Ba4MnO8Ta (No. 65); r2SCAN+U; formation energy: -3.06 eV per atom
FLaO5Ti2 (No. 1); GGA-PBEsol; formation energy: -3.38 eV per atom
GdSbO4 (I41/a); r2SCAN+rVV10; formation energy: -2.59 eV per atom
HfNaTe2 (No. 166); r²SCAN; formation energy: -0.99 eV per atom
F6KV (No. 225); GGA-PBE; formation energy: -2.87 eV per atom
KSrP (Pnma); r2SCAN+rVV10; formation energy: -0.93 eV per atom
KPSn (No. 156); r2SCAN+rVV10; formation energy: -0.45 eV per atom
HgS4SiSr (No. 40); GGA-PBE; formation energy: -0.99 eV per atom
Bi2O3 (No. 26), without spin polarization; r²SCAN; formation energy: -1.21 eV per atom; vs observed: Bi2O3 (monoclinic, P21/c): formation enthalpy -574 kJ/mol (298 K)
Hf3ZrC4 (Pm-3m); GGA-PBE; formation energy: -0.98 eV per atom
Cu4Fe3O12 (Im-3); r2SCAN+U; formation energy: -0.81 eV per atom
B2Ir (No. 59); r2SCAN+rVV10; formation energy: -0.11 eV per atom
K2Se4TiZn (No. 82); r2SCAN+rVV10; formation energy: -1.22 eV per atom
Cs3LiSn4 (No. 59), without spin polarization; r²SCAN; formation energy: -0.41 eV per atom
CoFe2Mn (No. 225); r²SCAN; formation energy: 0.04 eV per atom
CN2Ti3 (No. 139); r²SCAN; formation energy: -1.68 eV per atom
BaSrTl6 (No. 123); GGA-PBE; formation energy: -0.25 eV per atom
CTaTiW (No. 187); PET-OMAD-S (machine-learned potential); formation energy: -0.30 eV per atom
AlF6K2Rb (No. 225); r²SCAN; formation energy: -3.38 eV per atom
GeMg4Te5 (No. 82); r2SCAN+rVV10; formation energy: -0.74 eV per atom
NTiW (No. 156); r²SCAN; formation energy: -0.85 eV per atom
PbS3Si (No. 64); r²SCAN; formation energy: -0.74 eV per atom
CrN6P2Si (No. 15); r²SCAN; formation energy: -0.61 eV per atom
CdO2Zn (No. 8); revPBE+D3(BJ) (remark: doubtful: it includes the strain energy of another functional's geometry); formation energy: -1.10 eV per atom
CsCl-type OsTi; GGA-PBE; formation energy: -0.70 eV per atom
LuYNi2 (Pmc21); r²SCAN; formation energy: -0.41 eV per atom
AlCl2F (No. 71); r2SCAN+rVV10; formation energy: -2.52 eV per atom
CLa2Li2S2 (No. 166); GGA-PBE; formation energy: -1.19 eV per atom
Rh16Si7Zr6 (No. 225); r²SCAN; formation energy: -1.01 eV per atom
K3Na(SO4)2 (P-3m1); r²SCAN; formation energy: -2.03 eV per atom
Ta3N4 (Pm-3m); GGA-PBE; formation energy: -0.96 eV per atom
Cs2ZrO3 (Cmcm); GGA-PBE; formation energy: -2.43 eV per atom